Simulation summary

compound, space group, theory, remark, average electron effective mass [m₀]
NaZnSc(SO₄)₃, R3c, r²SCAN, -, 39.00
Sn₄GeSe₆, Cc, r2SCAN+rVV10, -, 1.10
C₆H₆AlIO₂, P1̄, rVV10, doubtful, 3.18
ScTaO₄, Cmmm, PBEsol, doubtful, 0.82
C₂Cl₄N₃P, Cmcm, HSE06+D3, doubtful, 4.64
Pb3P2Se6, P-3, PBEsol, -, 0.38
Mn₇FeO₁₀Cl₃, Fm3̄m, r2SCAN+U, -, 1.10
Ca4SbS2Cl, I4/mmm, OFR2, doubtful, 0.42
Ge₃H₁₂GaN, R3m, PBEsol+D3(BJ), doubtful, 0.46
C₈H₁₀BaN₂O₇, C2/c, r2SCAN+rVV10, -, 1.90
NaTl(BF₄)₂, P3̄, r²SCAN, -, 0.93
Tl₂AgScCl₆, I4/m, r2SCAN+rVV10, -, 2.70
RbLi₃Np₂S₆, C2/m, r2SCAN+rVV10, -, 11.00
RbI2Br, Cm, r2SCAN+rVV10, -, 0.91
TlVCl₃, P6₃/mmc, r2SCAN+U+rVV10, -, 1.40
BaSrS₂O₈, P3̄m1, HSE06, -, 0.67